{"formula": "AsSiTa", "sg": "P4/nmm, No. 129", "case": "(100) surface plane, AsSiTa-terminated, with AsSiTa beneath", "xc": "r2SCAN", "out-of-plane displacement of outer tantalum atoms (positive away from the slab centre) [Å]": -0.21, "out-of-plane displacement of outer silicon atoms (positive away from the slab centre) [Å]": 0.00, "out-of-plane displacement of outer arsenic atoms (positive away from the slab centre) [Å]": -0.09}
{"formula": "ilmenite-type manganese(II) titanate", "case": "start: HSE06", "xc": "spin-polarised G0W0@HSE06 (with r2SCAN+U's spin-orbit coupling added)", "Eg (HSE06+G0W0+SOC) [eV]": 4.21, "energy separation between spin-up and spin-down conduction band minima from one-shot GW on HSE06 with spin-orbit interaction [eV]": 0.00, "onset of unoccupied d states measured from EC (G0W0+SOC, HSE06 starting point) [eV]": 0.00}
{"formula": "CoScTe", "sg": "F-43m, No. 216", "case": "at 300 K", "xc": "r2SCAN", "frequency at 50% cumulative lattice thermal conductivity [cm^-1]": 94, "frequency at 90% cumulative lattice thermal conductivity [cm^-1]": 146}
{"formula": "ordered Cd0.5Zn0.5Se0.25Te0.75", "sg": "P-4m2, No. 115", "xc": "r2SCAN", "orientationally averaged effective hole mass (harmonic average) [m0]": 0.227}
{"formula": "In3Pt2", "sg": "P-3m1, No. 164", "xc": "r2SCAN", "stiffness matrix element C11 [GPa]": 181, "stiffness matrix element C12 [GPa]": 102, "stiffness matrix element C13 [GPa]": 92.8, "stiffness matrix element C33 [GPa]": 218, "stiffness matrix element C44 [GPa]": 51.1, "stiffness matrix element C14 [GPa]": -3.8}
{"formula": "Hf3NPt2Ti", "sg": "Immm, No. 71", "xc": "r2SCAN", "⟨V_Bader⟩(Hf) [Å^3]": 13.6, "⟨V_Bader⟩(Ti) [Å^3]": 9.3, "⟨V_Bader⟩(Pt) [Å^3]": 29.2, "⟨V_Bader⟩(N) [Å^3]": 11.2}
{"formula": "In3Rh2Zr3", "sg": "P-62m, No. 189", "xc": "r2SCAN", "bulk modulus B [GPa]": 127}
{"formula": "Ag2HfF8", "sg": "P-3m1", "xc": "r2SCAN", "net magnetization [μB/atom]": 0.00}
{"formula": "AsSe5Zr4", "sg": "C2/m, No. 12", "xc": "r2SCAN", "remark": "metallic, and in good metals electrons carry most of the heat", "Pugh's ratio B/G": 1.61, "longitudinal elastic wave velocity (vl) [km s⁻¹]": 4.53, "shear wave velocity [km s⁻¹]": 2.64, "average elastic wave velocity vm [km s⁻¹]": 2.93, "θD [K]": 303, "minimal lattice thermal conductivity (k_min) [W/(m·K)]": 0.66}
{"formula": "GeMoZr", "sg": "Pnma, No. 62", "xc": "r2SCAN", "percent change in lattice parameter a per 1% change in volume": 0.30, "axial strain εb (%) at a volume strain of 1%": 0.41, "percent c-axis strain at 1% volumetric strain": 0.29}
{"formula": "α-Al2O3", "sg": "R-3c", "case": "Cl on O's site next to a vacancy of Al", "xc": "PBE0", "remark": "Cl_O–v_Al can rearrange into a lower defect", "(+/0) CTL above the VBM [eV]": 1.69, "(0/-) CTL above the VBM [eV]": 2.09, "(-/2-) CTL above the VBM [eV]": 2.45}
{"formula": "F3Ge3O4P", "sg": "P1, No. 1", "case": "(1-11) surface plane, terminated by O (out of OF), with GeOF beneath, from the bulk band edges", "xc": "HSE06", "surface electron affinity [eV]": 2.54}